The Ba<sub>Hf</sub>-Mg<sub>Hf</sub> complex in baddeleyite-type hafnium oxide was studied in r2SCAN (remark: the host may rearrange around Ba_Hf–Mg_Hf(0); the host may rearrange around Ba_Hf(0)), where its association energy (energy cost of separating the pair) for Ba<sub>Hf</sub><sup>×</sup> + Mg<sub>Hf</sub><sup>×</sup> → (Ba<sub>Hf</sub>-Mg<sub>Hf</sub>)<sup>×</sup> equals 1.76 eV.